r²SCAN with HSE06 band edges run on MgZn2Se3 in Cc, #9, Fe_Mg defect finished: unpaired electrons (charge +1) = 5, unpaired electrons (charge 0) = 4, unpaired electrons (charge -1) = 3
r²SCAN with HSE06 band edges run on Ba2(BO3)Br in P-3m1, #164, F_O defect (remark: further charges may be stable) finished: unpaired electrons (charge +1) = 0.00, unpaired electrons (charge 0) = 1
r²SCAN+rVV10 with HSE06 band edges run on luzonite-type In0.75Ga0.25As in P-43m, #215, As_In defect (remark: further charges may be stable) finished: unpaired electrons (charge +2) = 0.00, unpaired electrons (charge +1) = 1
r²SCAN with HSE06 band edges run on strontium yttrium oxide in Cmcm, #63, Y_i defect (remark: further charges may be stable) finished: unpaired electrons (charge +3) = 0.00, unpaired electrons (charge +2) = 1
r²SCAN with HSE06 band edges run on yttrium metaborate in Ibam, #72, V_Y defect (remark: further charges may be stable) finished: unpaired electrons (charge +1) = 0.00, unpaired electrons (charge -2) = 1, unpaired electrons (charge -3) = 0.00
r²SCAN with HSE06 band edges run on antiperovskite Ca3BiN in Pm-3m, #221, V_Bi defect (remark: further charges may be stable) finished: unpaired electrons (charge +2) = 1, unpaired electrons (charge +1) = 0.00
r²SCAN with HSE06 band edges run on LiH in Fm-3m, Ca on Li's site (remark: further charges may be stable) finished: unpaired electrons (charge +1) = 0.00, unpaired electrons (charge 0) = 1
r²SCAN with HSE06 band edges run on Ag2Cd3P10 in R3m, #160, S_P defect, site multiplicity 9, Wyckoff letter b, coordinates 0.18, 0.82, 0.24 finished: unpaired electrons (charge +1) = 0.00, unpaired electrons (charge 0) = 1, unpaired electrons (charge -1) = 0.00
r²SCAN+rVV10 with HSE06 band edges run on ordered In0.875Al0.125P in F-43m, #216, O_P defect, site multiplicity 16, Wyckoff letter e, coordinates 0.88 0.88 0.88 finished: unpaired electrons (charge +1) = 0.00, unpaired electrons (charge 0) = 1, unpaired electrons (charge -1) = 0.00
r²SCAN+rVV10 with HSE06 band edges run on KCu2NbSe4 in Ama2, #40, V_Se defect, site multiplicity 4, Wyckoff letter b, coordinates 0.25, 0.29, 0.49 (remark: further charges may be stable) finished: unpaired electrons (charge +1) = 1, unpaired electrons (charge 0) = 0.00, unpaired electrons (charge -1) = 1
r²SCAN with HSE06 band edges run on IrPS in P2_13, #198, V_S defect finished: unpaired electrons (charge +2) = 0.00, unpaired electrons (charge +1) = 1, unpaired electrons (charge 0) = 0.00, unpaired electrons (charge -1) = 1
r²SCAN+rVV10 with HSE06 band edges run on CdBeTe2 in I-42d, interstitial Be (remark: further charges may be stable) finished: unpaired electrons (charge +2) = 0.00, unpaired electrons (charge 0) = 0.00, unpaired electrons (charge -1) = 1, unpaired electrons (charge -2) = 0.00
r²SCAN with HSE06 band edges run on Zr2Pt2GaBi in I-42d, Ga vacancy (remark: further charges may be stable) finished: unpaired electrons (charge 0) = 3, unpaired electrons (charge -1) = 2, unpaired electrons (charge -2) = 1, unpaired electrons (charge -3) = 0.00
r²SCAN with HSE06 band edges run on MgZn3S4 in I-42m, S vacancy finished: unpaired electrons (charge +2) = 0.00, unpaired electrons (charge 0) = 0.00, unpaired electrons (charge -1) = 1, unpaired electrons (charge -2) = 0.00
r²SCAN with HSE06 band edges run on BaGeTeO6 in P-6c2, #188, Al_Ge defect (remark: further charges may be stable) finished: unpaired electrons (charge 0) = 1, unpaired electrons (charge -1) = 0.00
r²SCAN with HSE06 band edges run on YSc3O6 in P21/m, interstitial Sc (remark: further charges may be stable) finished: unpaired electrons (charge +3) = 0.00, unpaired electrons (charge +2) = 1
r²SCAN with HSE06 band edges run on Zn3P2S8 in P-4n2, #118, S_Zn defect, Wyckoff position 4h (0, 0.5, 0.02) (remark: further charges may be stable) finished: unpaired electrons (charge 0) = 0.00, unpaired electrons (charge -1) = 1, unpaired electrons (charge -2) = 0.00
r²SCAN with HSE06 band edges run on Ba2GeO4 in P21/c, N on O's site, site 4e at 0.23 0.18 0.93 finished: unpaired electrons (charge +3) = 2, unpaired electrons (charge +2) = 1, unpaired electrons (charge +1) = 0.00, unpaired electrons (charge 0) = 1, unpaired electrons (charge -1) = 0.00
r²SCAN+rVV10 with HSE06 band edges run on Sc2TeSe2 in Immm, #71, Sc_i defect (remark: further charges may be stable) finished: unpaired electrons (charge +3) = 0.00, unpaired electrons (charge +2) = 1
r²SCAN with HSE06 band edges run on BeSnP2 in I-42d, #122, V_Be defect (remark: further charges may be stable) finished: unpaired electrons (charge +2) = 0.00, unpaired electrons (charge +1) = 1, unpaired electrons (charge 0) = 0.00, unpaired electrons (charge -2) = 0.00
r²SCAN with HSE06 band edges run on ZnBeSe2 in I-42d, #122, Zn_Se defect finished: unpaired electrons (charge +2) = 0.00, unpaired electrons (charge +1) = 1, unpaired electrons (charge 0) = 0.00, unpaired electrons (charge -1) = 1, unpaired electrons (charge -2) = 0.00
r²SCAN+rVV10 with HSE06 band edges run on HgCd2S3 in Cmc2_1, #36, Fe_Cd defect (remark: further charges may be stable) finished: unpaired electrons (charge +1) = 5, unpaired electrons (charge 0) = 4
r²SCAN with HSE06 band edges run on ScTiSbO6 in P-31c, #163, H_i defect (remark: further charges may be stable) finished: unpaired electrons (charge +1) = 0.00, unpaired electrons (charge 0) = 1
r²SCAN with HSE06 band edges run on pectolite (NaCa2Si3O8(OH)), V_H defect finished: unpaired electrons (charge +1) = 0.00, unpaired electrons (charge 0) = 1, unpaired electrons (charge -1) = 0.00
r²SCAN with HSE06 band edges run on Na4Pt3TiO8 in C2/m, #12, V_Na defect, crystallographic site 4f, (x, y, z) = (0.25, 0.25, 0.5) (remark: further charges may be stable) finished: unpaired electrons (charge 0) = 1, unpaired electrons (charge -1) = 0.00
r²SCAN with HSE06 band edges run on Li2Mg2(SO4)3 in Pbcn, Cu on Mg's site finished: unpaired electrons (charge +1) = 2, unpaired electrons (charge 0) = 1, unpaired electrons (charge -1) = 0.00, unpaired electrons (charge -2) = 1, unpaired electrons (charge -3) = 0.00
r²SCAN with HSE06 band edges run on cadmium arsenate in P2_1/c, #14, N_O defect, site multiplicity 4, Wyckoff letter e, coordinates 0.08 0.57 0.67 (remark: further charges may be stable) finished: unpaired electrons (charge +3) = 0.00, unpaired electrons (charge +2) = 1, unpaired electrons (charge 0) = 1, unpaired electrons (charge -1) = 0.00
r²SCAN with HSE06 band edges run on lutetium stannate in Fd-3m, #227, Mg_Lu defect finished: unpaired electrons (charge +2) = 1, unpaired electrons (charge +1) = 0.00, unpaired electrons (charge 0) = 1, unpaired electrons (charge -1) = 0.00
r²SCAN with HSE06 band edges run on BeAl2SiN4 in I-42m, #121, V_Si defect finished: unpaired electrons (charge +4) = 0.00, unpaired electrons (charge +3) = 1, unpaired electrons (charge +2) = 0.00, unpaired electrons (charge 0) = 0.00, unpaired electrons (charge -1) = 3, unpaired electrons (charge -2) = 2
r²SCAN with HSE06 band edges run on Pb2B2O5 in P1, #1, Cl_O defect, crystallographic site 1a located at 0.9, 0.43, 0.41 finished: unpaired electrons (charge +1) = 0.00, unpaired electrons (charge 0) = 1, unpaired electrons (charge -1) = 0.00
r²SCAN with HSE06 band edges run on NaW2O5(AsO4) in P2_12_12_1, #19, V_As defect (remark: further charges may be stable) finished: unpaired electrons (charge +1) = 0.00, unpaired electrons (charge 0) = 1, unpaired electrons (charge -1) = 2, unpaired electrons (charge -5) = 0.00
r²SCAN with HSE06 band edges run on BaAgScS3 in Pnma, #62, Mn_Sc defect finished: unpaired electrons (charge 0) = 4, unpaired electrons (charge -1) = 5